Calculated properties

At the r2SCAN level, Ac2SeF4 (R-3m) shows a me* (DOS) of 0.58 m_0, a conduction-band effective DOS at room temperature of 1.1e+19 per cm³, a splitting between the lowest and second-lowest conduction bands of 1.01 eV, a hole effective mass of 1.7 m_0, a DOS effective mass m*_DOS (holes) of 4.7 m_0 and a valence-band effective DOS at room temperature of 2.6e+20 per cm³. At the r2SCAN level, AgCdAsO4 (Fdd2) shows a me* (DOS) of 0.30 m_0, a conduction-band effective DOS at room temperature of 4.1e+18 per cm³, a splitting between the lowest and second-lowest conduction bands of 4.01 eV, a hole effective mass of 4.3 m_0, a DOS effective mass m*_DOS (holes) of 11 m_0 and a valence-band effective DOS at room temperature of 9.1e+20 per cm³. According to r2SCAN+rVV10, ordered Sn0.5Ge0.5Te (Pm) has a me* (DOS) of 0.20 m_0, a conduction-band effective DOS at room temperature of 2.2e+18 per cm³, a splitting between the lowest and second-lowest conduction bands of 0.12 eV, a hole effective mass of 0.10 m_0, a DOS effective mass m*_DOS (holes) of 0.11 m_0 and a valence-band effective DOS at room temperature of 8.8e+17 per cm³. According to r2SCAN+rVV10, C16H12FNO2S (P-1) has a me* (DOS) of 6.2 m_0, a conduction-band effective DOS at room temperature of 3.9e+20 per cm³, a splitting between the lowest and second-lowest conduction bands of 0.16 eV, a hole effective mass of 30 m_0, a DOS effective mass m*_DOS (holes) of 14 m_0 and a valence-band effective DOS at room temperature of 1.4e+21 per cm³. According to r2SCAN, NaPbCuS2 (P2/c) has a me* (DOS) of 0.43 m_0, a conduction-band effective DOS at room temperature of 7e+18 per cm³, a splitting between the lowest and second-lowest conduction bands of 0.60 eV, a hole effective mass of 0.66 m_0, a DOS effective mass m*_DOS (holes) of 0.67 m_0 and a valence-band effective DOS at room temperature of 1.4e+19 per cm³. At the r2SCAN+rVV10 level, NaHg2InS4 (I-42m) shows a me* (DOS) of 0.15 m_0, a conduction-band effective DOS at room temperature of 1.4e+18 per cm³, a splitting between the lowest and second-lowest conduction bands of 2.74 eV, a hole effective mass of 0.79 m_0, a DOS effective mass m*_DOS (holes) of 0.81 m_0 and a valence-band effective DOS at room temperature of 1.8e+19 per cm³. According to r2SCAN, double perovskite LiLa2IrO6 has a me* (DOS) of 4.6 m_0, a conduction-band effective DOS at room temperature of 2.5e+20 per cm³, an energy separation to the next conduction band of the same spin of 0.00 eV, a hole effective mass of 27 m_0, a DOS effective mass m*_DOS (holes) of 19 m_0 and a valence-band effective DOS at room temperature of 2e+21 per cm³. According to r2SCAN+U, CaY3Ti4O12 (P1) has a me* (DOS) of 2.6 m_0, a conduction-band effective DOS at room temperature of 1.1e+20 per cm³, an energy separation to the next conduction band of the same spin of 0.10 eV, an exchange splitting between the conduction band minima of the two spin channels of 0.01 eV, a hole effective mass of 6.8 m_0 and a DOS effective mass m*_DOS (holes) of 7.5 m_0.